Calculated properties

lanthanum cobalt gallium germanide La<sub>3</sub>CoGa<sub>3</sub>Ge<sub>2</sub> [P-62m] | r2SCAN | magnetic moment: 0.60 μB per formula unit
FeCu3 [P4/mmm] | r2SCAN | magnetic moment: 0.00 μB per formula unit
ErSeBr [Pmmn] | PBEsol+D3 (remark: not the ground state) | magnetic moment: 3.0 μB per formula unit
lanthanum cobalt indium boride LaCo<sub>2</sub>In<sub>2</sub>B [P4/mmm] | HSE06 (remark: another spin order may be lower) | magnetic moment: 2.64 μB per formula unit
RbKSe [Pnma] | r2SCAN+rVV10 | magnetic moment: 0.00 μB per formula unit
manganese hafnium nitride MnHfN<sub>2</sub> [P2/c] | r2SCAN | magnetic moment: 0.00 μB per formula unit
platinum(IV) oxide [P-3m1] | PBE | magnetic moment: 0.00 μB per formula unit
WTc2Si [Fm-3m] | r2SCAN | magnetic moment: 0.00 μB per formula unit
BaTi2O5 [Cmcm] | r2SCAN | magnetic moment: 0.00 μB per formula unit
La2GeBr2 [R-3m] | r2SCAN+D4 | magnetic moment: 0.00 μB per formula unit
francium lanthanum oxide FrLaO<sub>2</sub> [P6<sub>3</sub>/mmc] | r2SCAN | magnetic moment: 0.00 μB per formula unit
Na<sub>3</sub>In<sub>5</sub>Si<sub>8</sub>O<sub>24</sub> [C2] | r2SCAN+rVV10 | magnetic moment: 0.00 μB per formula unit
W-Ni-Al compound WNi<sub>4</sub>Al [F-43m] | r2SCAN (remark: doubtful; another spin order may be lower) | magnetic moment: 1.23 μB per formula unit
BaFe3Ga3 [P21/m] | PBEsol | magnetic moment: 0.00 μB per formula unit
calcium indium sulfide [R-3m] | r2SCAN | magnetic moment: 0.00 μB per formula unit
clinoferrosilite (ferrous metasilicate) | r2SCAN | magnetic moment: 0.00 μB per formula unit